Simulation summary

1. GeOF₂ (space group Pnna): r2SCAN+rVV10 and r2SCAN electron polaron coupling constant α 2.84, electron polaron binding energy 144 meV, effective mass of the electron polaron 1.1 m0, effective longitudinal optical phonon frequency 49 meV
2. Cu₂InAlSeS₃ (space group P1): r2SCAN electron polaron coupling constant α 0.292, electron polaron binding energy 11 meV, effective mass of the electron polaron 0.19 m0, Fröhlich polaron coupling constant for holes 0.719, hole polaron stabilization energy 26 meV, effective longitudinal optical phonon frequency 36 meV
3. SrAgSeF (space group P4/nmm): r2SCAN electron polaron coupling constant α 1.74, electron polaron binding energy 45 meV, effective mass of the electron polaron 0.42 m0, Fröhlich polaron coupling constant for holes 3.73, hole polaron stabilization energy 103 meV, effective longitudinal optical phonon frequency 25 meV
4. Sr₄Sn₃O₁₀ (space group I4/mmm): r2SCAN electron polaron coupling constant α 2.22, electron polaron binding energy 117 meV, effective mass of the electron polaron 0.51 m0, Fröhlich polaron coupling constant for holes 4.97, hole polaron stabilization energy 272 meV, effective longitudinal optical phonon frequency 51 meV
5. Be₂Sn₂As₃P (space group C2): r2SCAN electron polaron coupling constant α 0.167, electron polaron binding energy 5.5 meV, effective mass of the electron polaron 0.32 m0, Fröhlich polaron coupling constant for holes 0.162, hole polaron stabilization energy 5.4 meV, m_pol (holes) 0.31 m0
6. normal spinel magnesium indium sulfide: r2SCAN electron polaron coupling constant α 1.04, electron polaron binding energy 43 meV, effective mass of the electron polaron 0.48 m0, effective longitudinal optical phonon frequency 41 meV
7. hexagonal Tb(OH)3 (space group P63/m): r2SCAN electron polaron coupling constant α 2.92, electron polaron binding energy 184 meV, effective mass of the electron polaron 1.1 m0, Fröhlich polaron coupling constant for holes 4.31, hole polaron stabilization energy 275 meV, effective longitudinal optical phonon frequency 61 meV
8. RbAu(SO₄)₂ (space group P-1): r2SCAN electron polaron coupling constant α 10.5, Fröhlich polaron coupling constant for holes 6.70, effective longitudinal optical phonon frequency 34 meV
9. Nd₃CuSiS₇ (space group P6₃): r2SCAN electron polaron coupling constant α 1.44, electron polaron binding energy 47 meV, effective mass of the electron polaron 0.98 m0, Fröhlich polaron coupling constant for holes 2.09, hole polaron stabilization energy 68 meV, m_pol (holes) 2.2 m0
10. SrCa2(TeO3)3 (space group P21): r2SCAN electron polaron coupling constant α 6.84, Fröhlich polaron coupling constant for holes 7.01, effective longitudinal optical phonon frequency 41 meV
11. Cd4Be3Si3O12Te (space group P-43n): r2SCAN electron polaron coupling constant α 1.86, electron polaron binding energy 97 meV, effective mass of the electron polaron 0.54 m0, effective longitudinal optical phonon frequency 51 meV
12. ZnPdPt₂O₆ (space group Cmmm): r2SCAN electron polaron coupling constant α 1.09, electron polaron binding energy 36 meV, effective mass of the electron polaron 2.1 m0, Fröhlich polaron coupling constant for holes 1.22, hole polaron stabilization energy 39 meV, m_pol (holes) 1.7 m0
13. lithium metagermanate (Li₂GeO₃) (space group Cmc2₁): r2SCAN electron polaron coupling constant α 1.83, electron polaron binding energy 155 meV, effective mass of the electron polaron 0.76 m0, Fröhlich polaron coupling constant for holes 4.72, hole polaron stabilization energy 419 meV, m_pol (holes) 16 m0
14. K3V5O14 (space group P31m): r2SCAN electron polaron coupling constant α 4.62, electron polaron binding energy 303 meV, effective longitudinal optical phonon frequency 66 meV
15. Ba2CaAl2P4 (space group C2/m): r2SCAN+rVV10 and r2SCAN electron polaron coupling constant α 0.822, electron polaron binding energy 27 meV, effective mass of the electron polaron 0.41 m0, Fröhlich polaron coupling constant for holes 1.19, hole polaron stabilization energy 40 meV, m_pol (holes) 1.0 m0
16. argyrodite Li₆O(PO₄)Br: r2SCAN electron polaron coupling constant α 3.10, electron polaron binding energy 188 meV, effective mass of the electron polaron 1.1 m0, effective longitudinal optical phonon frequency 58 meV
17. magnesium indium telluride (MgIn₂Te₄) (space group P-42m): r2SCAN+rVV10 and r2SCAN electron polaron coupling constant α 0.365, electron polaron binding energy 7.8 meV, effective mass of the electron polaron 0.17 m0, Fröhlich polaron coupling constant for holes 0.799, hole polaron stabilization energy 17 meV, m_pol (holes) 0.83 m0
18. CaAl₂SiO₆ (space group Cc): r2SCAN electron polaron coupling constant α 1.96, electron polaron binding energy 165 meV, effective mass of the electron polaron 0.65 m0, Fröhlich polaron coupling constant for holes 9.79, effective longitudinal optical phonon frequency 82 meV
19. Bi₃ScO₆ (space group P2₁/c): r2SCAN electron polaron coupling constant α 2.01, electron polaron binding energy 98 meV, effective mass of the electron polaron 0.81 m0, Fröhlich polaron coupling constant for holes 2.80, hole polaron stabilization energy 138 meV, m_pol (holes) 1.9 m0